Simulation summary

| Crystal | Symmetry | Theory | Result |
|---|---|---|---|
| Nb5W3 | No. 65 | r2SCAN | cell volume V (Z = 2) 273.0 Å³ |
| BaAl4Te7 | No. 7 | r²SCAN+rVV10 | volume of the unit cell (24 atoms) 806.6 Å³; volume per atom 33.61 Å³ |
| Co2AsP | No. 31 | r2SCAN | unit cell volume 97.92 Å³; number of formula units Z 2 |
| NbNi2Sn | No. 225 | r2SCAN | volume of the conventional unit cell (16 atoms) 232.5 Å³ |